[r²SCAN] monoclinic CuHgPO₄ (C2/m): electron effective mass for density of states calculations = 6.5 mₑ, Nc at 300 K = 4.1e+20 cm⁻³, separation between the lowest conduction band and the next one of the same spin = 0.01 eV, effective mass of holes = 4.0 mₑ, density-of-states mass md* for holes = 6.1 mₑ, effective density of states in the valence band at 300 K = 3.7e+20 cm⁻³
[r2SCAN+U shifted to the HSE06 gap] MgTi8O16 (P1): calculated optical absorption onset relative to Eg = 0.13 eV, direct-transition absorption onset at α = 10 × 10⁴ cm⁻¹ = 1.49 eV, absorption coefficient at 589 nm from direct transitions = 11 per μm, photovoltaic efficiency limit of a 0.5 μm film from direct optical transitions = 28.4 %
[r2SCAN with HSE06 band edges] Ba2SrTeO6 (R-3), Sr vacancy: number of unpaired electrons (q = +4) = 0.00, number of unpaired electrons (q = +3) = 1, number of unpaired electrons (q = +2) = 2, number of unpaired electrons (q = -1) = 1, number of unpaired electrons (q = -2) = 0.00
[DFT-LDA] tetragonal BSi₂P (I-42d): average electron effective mass = 0.31 mₑ
[r2SCAN+U] tetragonal BaCo₄Sb₂O₁₂ (I4/m): unsigned quadrupole coupling constant (QCC) of Co = 21.8 MHz, highest NQR transition frequency for Co = 4.25 MHz, Vzz(Sb) = -5.30 ×10²¹ V/m², Sb-site field-gradient asymmetry parameter = 0.96, unsigned quadrupole coupling constant (QCC) of Sb = 69.6 MHz, highest NQR transition frequency for Sb = 18.5 MHz
[r²SCAN] Sr2NdSbO6 (P21/c), at 300 K: lattice thermal conductivity = 2.7 W m-1 K-1, κL (isotopically pure) = 2.7 W m-1 K-1, κL at 100 nm grain size = 2.0 W m-1 K-1, lattice component of thermal diffusivity = 1.2 mm²/s, isochoric volumetric heat capacity = 2.29 MJ/(m³ K), heat-capacity-weighted anharmonic linewidth (% of frequency) = 3.0
[r²SCAN] monoclinic Pd₂HfF₈ (C2/m): energy offset ΔE to the next same-spin valence band = 0.01 eV
[r²SCAN] orthorhombic Ca₅Ga₆O₁₄ (Cmc2₁): average on-site IFC (Ca) = 131 N/m, average on-site IFC (Ga) = 384 N/m, average on-site IFC (O) = 222 N/m